Formula & Space group & Method & Remark & Percentage area of the main crystallographic form in the equilibrium habit [%] \\
\hline
Sc$_{5}$Sb$_{4}$Te & I4/m & r2SCAN+rVV10 & 100% if the elements aren't told apart & 67 \\